Computed values

formula; space group; functional; result
orthorhombic VAu2; Cmcm, orthorhombic; B3LYP; unit-cell volume (12 atoms) 217.3 Å³
monoclinic Fe2HBr8; C2/m, monoclinic; r2SCAN+U+rVV10; volume of the conventional unit cell (Z = 2) 655.4 Å³